At the GGA-PBEsol level, ZrNiSiH (#187) shows a volume of the unit cell (4 atoms) of 46.44 Å³.
According to r²SCAN, Zn2NF (#33) has a volume of the conventional unit cell of 212.0 Å³ and a number of formula units Z of 4.
According to HSE, β-HgS has a unit cell volume of 208.3 Å³ and a number of formula units Z of 4.
According to r2SCAN+D3(BJ)-ATM, zinc-blende GaSb has a cell volume V of 227.6 Å³ and a number of formula units Z of 4.
At the r²SCAN level, CdZn2S3 (#156) shows a volume of the unit cell (12 atoms) of 257.3 Å³.
At the r²SCAN level, TcIr7 (Fm-3m) shows a volume of the unit cell of 453.4 Å³, a number of atoms in the cell of 32 and a volume per atom of 14.17 Å³.
According to HSEsol, Sc2AuZnSi2 (P-6m2) has a unit-cell volume of 101.3 Å³ and a number of atoms in the cell of 6.
According to LDA, GaScN2 (P-3m1) has a unit-cell volume (8 atoms) of 94.48 Å³.
According to PET-OMat-S (machine-learned potential), NaTl-type LiCd (#227) has a cell volume (16 atoms) of 307.5 Å³ and a volume per atom of 19.22 Å³.
At the r²SCAN level, SrAg2SnS3Se (P2) shows a unit-cell volume (Z = 2) of 397.9 Å³ and a volume per atom of 24.87 Å³.
According to r²SCAN, Pb3ZrTi2O9 (Pmm2) has a unit cell volume of 204.1 Å³ and a number of atoms in the cell of 15.
At the SevenNet-0 (machine-learned potential) level, SnCdSe2 (R3m) shows a unit cell volume (hexagonal axes, Z = 3) of 402.9 Å³ and a volume per atom of 33.58 Å³.
At the PET-OMAD-S (machine-learned potential) level, GaAl3NAs3 (#156) shows a cell volume (Z = 1) of 155.4 Å³ and a volume per atom of 19.42 Å³.
At the r²SCAN level, CsBaNb2S6 (#164) shows a volume of the unit cell of 511.2 Å³, a number of formula units Z of 2 and a volume per atom of 25.56 Å³.
According to PET-OMAD-S (machine-learned potential), In2BiSbSe4 (#10) has a volume of the unit cell of 214.5 Å³, a number of atoms in the cell of 8 and a volume per atom of 26.82 Å³.
At the PET-OMat-S (machine-learned potential) level, cubic Laves phase CaAl2 shows a unit-cell volume of 515.3 Å³ and a number of formula units Z of 8.
At the r2SCAN+SOC level, Ta2Ag2C (#166) shows a unit cell volume (hexagonal axes, Z = 3) of 231.6 Å³.
According to GFN1-xTB (tight binding), GaB3N2P2 (Imm2) has a unit cell volume of 224.3 Å³ and a number of atoms in the cell of 16.
According to GGA-PBEsol, Y-CsSnI3 has a cell volume (Z = 4) of 853.8 Å³.
At the r²SCAN level, AgCd2GaSe4 (#8) shows a unit cell volume of 430.9 Å³ and a number of formula units Z of 2.
At the r2SCAN+U level, CrCO3 (P21/m) shows a cell volume V (Z = 2) of 107.2 Å³.
At the r²SCAN level, Ba2TiVO6 (#123) shows a volume of the unit cell of 124.9 Å³ and a number of formula units Z of 1.
According to GGA-PBEsol, 2H-CuInO2 (#194) has a volume of the conventional unit cell (Z = 2) of 108.4 Å³ and a volume per atom of 13.55 Å³.
According to MACE-MPA-0+D3(BJ) (machine-learned potential), S8O (#29) has a unit-cell volume (Z = 4) of 887.9 Å³.